r2SCAN gives SrNiZrS₃ in Cmcm, orthorhombic a modulus of elasticity in shear of 39.6 GPa, an elastic modulus (E) of 102 GPa, a Poisson's coefficient ν of 0.29, a density of 4.76 g/cm^3, a hydrostatic bulk modulus of 79.6 GPa and an elastic anisotropy index Aᵁ of 1.6.

r2SCAN predicts that FeAlGe₂ in Pmma, orthorhombic (remark: the magnetic order is undecided) has a net magnetization of 0.00 μ_B/atom.

r²SCAN+U gives FeSc2SnO6 in P1 a net magnetization of 0.00 μ_B/atom.

r2SCAN gives wurtzite AlN in P63mc an average linear thermal expansion coefficient at 1000 K of 5.7 ppm/K and an average linear thermal expansion coefficient at 1300 K of 5.9 ppm/K.